triclinic Sr₇Cu₁₆GaO₂₄ [No. 1] by r²SCAN+U -> conventional cell volume (48 atoms) 623.5 Å³
rhombohedral Cu₃ZnS₈ [No. 148] by r2SCAN -> conventional cell volume (hexagonal axes) 593.6 Å³, number of formula units Z 3, volume per atom 16.49 Å³
tetragonal SrCdF₄ [No. 88] by r2SCAN -> conventional cell volume (24 atoms) 349.4 Å³
tetragonal Nb₃RuMo₄ [No. 123] by r²SCAN+rVV10 -> conventional cell volume 128.9 Å³, number of formula units Z 1
rhombohedral AlRhO₃ [No. 160] by r2SCAN -> conventional cell volume (hexagonal axes) 147.4 Å³, number of atoms in the cell 15, volume per atom 9.830 Å³
CeSnO4 [P4/mmm] by r²SCAN+rVV10 -> conventional cell volume (Z = 1) 73.02 Å³
tetragonal SrTiPd₂Al [No. 119] by LDA -> conventional cell volume 193.5 Å³, number of atoms in the cell 10
tetragonal Ti₅CuSb₂ [No. 140] by r2SCAN -> conventional cell volume 554.6 Å³, number of formula units Z 4